DFT results

- tetragonal V5Ru4Pt (P4/mmm): r2SCAN ρλ along the worst axis 38.3 ×10⁻¹⁶ Ω m², current spin polarization 12 %
- rhombohedral Y8P3Se4S (R-3m): r2SCAN ρλ along the worst axis 30.2 ×10⁻¹⁶ Ω m²
- rhombohedral NaYO2 (R-3m): HSE06 calculated Eg 6.02 eV
- Ca3Si2O7 (P21/c): r2SCAN avg. Bader charge (Ca) 1.63 e, avg. Bader charge (Si) 3.30 e, avg. Bader charge (O) -1.64 e
- hexagonal Zr2N2Se (P63/mmc), (10-12) slab, top layer Zr, then N: r2SCAN tensile surface stress τ averaged over in-plane directions 0.7 N/m
- Fe3Co2Pt4Ni (Pmm2), (110) surface, 4.3 Å film: HSE06 (remark: doubtful: it includes the strain energy of another functional's geometry) surface energy per unit area 1.72 J/m2
- hexagonal BaGeTeO6 (P-6c2), substitutional potassium on the barium site (K_{Ba}): r2SCAN with HSE06 band edges unpaired-spin count for q = +1 0.00, unpaired-spin count for q = 0 1, unpaired-spin count for q = -1 0.00
- monoclinic Bi6S2Te7 (C2/m), -3% biaxial strain in the (100) plane: r2SCAN+D3(BJ) longest Bi–X distance (X = first-shell neighbor) 3.264 angstrom, strain component in the direction normal to (100) 7.141 %